We ran r²SCAN+U on MnNiO2 in R-3m, rhombohedral (temperature: 300) (remark: without scattering by spins) and found that its lattice thermal conductivity in its best direction at 300 K by the Boltzmann equation in r2SCAN+U is 19.80 W/(m K), its mean lattice thermal conductivity with one isotope of each element at 300 K by the Boltzmann equation in r2SCAN+U is 18.50 W/(m K), its lattice thermal conductivity along a at 300 K by the Boltzmann equation in r2SCAN+U is 17.52 W/(m K), its lattice thermal conductivity along b at 300 K by the Boltzmann equation in r2SCAN+U is 17.52 W/(m K) and its lattice thermal conductivity along c at 300 K by the Boltzmann equation in r2SCAN+U is 19.80 W/(m K).
When FeMnY2O6 in P21/c, monoclinic (temperature: 300, grain: 50) is calculated with r²SCAN+U (remark: without scattering by spins), the lattice thermal conductivity in its best direction at 300 K by the Boltzmann equation in r2SCAN+U is 6.09 W/(m K), the mean lattice thermal conductivity with one isotope of each element at 300 K by the Boltzmann equation in r2SCAN+U is 5.84 W/(m K), the lattice thermal conductivity along a at 300 K by the Boltzmann equation in r2SCAN+U is 5.87 W/(m K), the lattice thermal conductivity along b at 300 K by the Boltzmann equation in r2SCAN+U is 6.09 W/(m K) and the lattice thermal conductivity along c at 300 K by the Boltzmann equation in r2SCAN+U is 5.54 W/(m K).
We ran r²SCAN+U on CoPbSiO4 in P63, hexagonal (temperature: 300) (remark: without scattering by spins) and found that its lattice thermal conductivity in its best direction at 300 K by the Boltzmann equation in r2SCAN+U is 1.13 W/(m K), its mean lattice thermal conductivity with one isotope of each element at 300 K by the Boltzmann equation in r2SCAN+U is 1.10 W/(m K), its lattice thermal conductivity along a at 300 K by the Boltzmann equation in r2SCAN+U is 1.13 W/(m K), its lattice thermal conductivity along b at 300 K by the Boltzmann equation in r2SCAN+U is 1.13 W/(m K) and its lattice thermal conductivity along c at 300 K by the Boltzmann equation in r2SCAN+U is 1.02 W/(m K).